First-principles data

Q: What does r²SCAN give for AuInGeSe2S2 (C2) (-1.6% uniaxial strain along [100])?
A: The mean electron effective mass is 0.16 m_e.

Task: estimate the mBJ result for Cl2HgTl2 (I4/mmm).
Answer: mean electron effective mass 0.40 m_e

Task: estimate the mBEEF result for CdN2Ti (I4_1/amd) (remark: doubtful: the gap is so narrow that the bands may be inverted).
Answer: mean electron effective mass 0.78 m_e

Q: What does r2SCAN+rVV10 give for C8H24Cl2N2O (C2/c)?
A: The mean electron effective mass is 1.30 m_e.

Q: What does LAK give for SSeSnZn (P3m1) (biaxial ε_∥ = +1%, (0001) plane)?
A: The mean electron effective mass is 0.57 m_e.

Task: estimate the r2SCAN+U result for MnO6PtTe (P-31c).
Answer: mean electron effective mass 1.60 m_e

Task: estimate the LDA+SOC result for NaNbS2 (P-6m2) (biaxial ε_∥ = -1%, (0001) plane).
Answer: mean electron effective mass 0.49 m_e

Task: estimate the r²SCAN result for K3LiCu2F9 (P-3m1).
Answer: mean electron effective mass 15.00 m_e

Task: estimate the r²SCAN result for CdMg2O4Zn (Pm).
Answer: mean electron effective mass 0.28 m_e

Task: estimate the r²SCAN result for Cd3Zn2S3Se2 (R3m).
Answer: mean electron effective mass 0.14 m_e

Task: estimate the r2SCAN+U result for double perovskite CrO6SbSr2 (C2/m).
Answer: mean electron effective mass 0.73 m_e

Task: estimate the GGA-PBEsol result for AlO6ScY2 (C2/m).
Answer: mean electron effective mass 0.93 m_e

Q: What does r²SCAN give for K2AcLaTe4 (P2/m) (remark: doubtful)?
A: The mean electron effective mass is 0.57 m_e.

Q: What does HISS give for Al4Cr (Im-3m) (remark: doubtful: the gap is so narrow that the bands may be inverted)?
A: The mean electron effective mass is 0.08 m_e.

Task: estimate the HLE16 result for C20H18 (C2) (biaxial ε_∥ = +1.2%, (001) plane).
Answer: mean electron effective mass 4.35 m_e

Q: What does r2SCAN+rVV10 give for In7Te10 (R32)?
A: The mean electron effective mass is 0.89 m_e.

Q: What does r²SCAN give for Al2O6SrTi (R32)?
A: The mean electron effective mass is 1.51 m_e.

Task: estimate the r²SCAN result for BeH4Na2 (Pnma).
Answer: mean electron effective mass 0.63 m_e

Task: estimate the r²SCAN result for O12PuTa3Tl2 (R-3m).
Answer: mean electron effective mass 1.80 m_e

Task: estimate the r2SCAN+U result for AgCaFeLaO6 (P1).
Answer: mean electron effective mass 1.60 m_e

Q: What does HSE06 with spin-orbit coupling where it matters, over all directions give for ordered Mg0.5Zn0.5S (P-4m2)?
A: The mean electron effective mass is 0.24 m_e.

Q: What does r2SCAN+D3(BJ) give for InGeS3 (C2/m)?
A: The mean electron effective mass is 0.32 m_e.

Task: estimate the r2SCAN+rVV10 result for Cl6Ge2Pb (C2/m) (-1% strain applied along the [100] axis).
Answer: mean electron effective mass 0.53 m_e

Q: What does r²SCAN give for InIr2Nb2Sb (I-42d)?
A: The mean electron effective mass is 0.34 m_e.